Calculated properties

WMoRuNi in Pmmm was studied in r²SCAN, where its cell volume (Z = 1) equals 55.20 Å³ and its volume per atom equals 13.80 Å³.

Ge₃SnC₆ in R3m was studied in rev-vdW-DF2, where its cell volume V (hexagonal axes) equals 352.2 Å³, its number of formula units Z equals 3 and its volume per atom equals 11.74 Å³.

Within mBEEF, Cd₂Y in Fd3̄m is found to have a cell volume V of 574.7 Å³, a number of atoms in the cell of 24 and a volume per atom of 23.95 Å³.

Ti₃Co₂Ru₂Al in C2/m was studied in PBEsol, where its unit-cell volume equals 210.7 Å³ and its number of atoms in the cell equals 16.